Calculated properties

crystal  space group  method  average volume per atom [Å³/atom]
tetragonal BaLaCuCoO$_5$  P4mm, no. 99  r2SCAN+U  13
BeCdSe2  I-42d  r2SCAN+D4  22